Calculated properties

lithium ditungstate in P-1, no. 2, Li interstitial, in the growth that favours it most by r2SCAN with HSE06 band edges → ΔEf(q = +1) with the Fermi energy at the VBM -2.97 eV, ΔEf(q = 0) with the Fermi energy at the VBM 1.12 eV